First-principles data

Compound, Space group, Functional, Result
orthorhombic TiMoCu2, Pmmm, PET-OMat-S (machine-learned potential), unit cell volume 55.71 Å³; number of formula units Z 1
AlPtS2, R-3m, OFR2, "unit cell volume (hexagonal axes, 12 atoms) 211.0 Å³"
monoclinic Na3Y2BiSe6, C2/m, r2SCAN+rVV10, unit cell volume 614.2 Å³; number of atoms in the cell 24
monoclinic TiMo2SnS8, C2/m, PBE, unit cell volume (Z = 2) 500.6 Å³
monoclinic YLuSi2O7, C2, r²SCAN, unit cell volume 281.0 Å³; number of atoms in the cell 22
tetragonal Li2MgTiO4, I-42m, HSE06, unit cell volume 177.9 Å³; number of atoms in the cell 16
Pt5SnP, P4/mmm, HSE06, unit cell volume 110.2 Å³; number of formula units Z 1
rhombohedral SrCdAsI, R-3m, rVV10, unit cell volume (hexagonal axes) 794.2 Å³; number of atoms in the cell 24; volume per atom 33.09 Å³
rhombohedral Ca2LaPaO6, R3, r²SCAN, unit cell volume (hexagonal axes) 470.7 Å³; number of atoms in the cell 30; volume per atom 15.69 Å³
orthorhombic Zr2CoNiPd2Ge3, Amm2, PET-OMat-S (machine-learned potential), unit cell volume 285.3 Å³; number of formula units Z 2; volume per atom 15.85 Å³
orthorhombic Cu2SnTe3, Imm2, HSE12s, unit cell volume 350.4 Å³; number of formula units Z 2
hexagonal LaCuSi, P-6m2, PET-OMat-S (machine-learned potential), unit cell volume 64.28 Å³; number of atoms in the cell 3; volume per atom 21.43 Å³